DFT results

Compound & Symmetry & Case & Method & Remark & Result \\
\hline
Cs2Te3 & Cmc21 & I on Te's site, site 8b at 0.25 0.33 0.85 & HSE06 & further charges may be stable & (1+/0) charge transition level above the VBM 0.69 eV; (1+/0) charge transition level below the CBM 0.48 eV \\
PdGeSeS2 & C2/m & - & r2SCAN+rVV10 & - & dNN(Ge–S) 2.23 Å; dNN(Pd–S) 2.34 Å; dNN(Ge–Se) 2.38 Å \\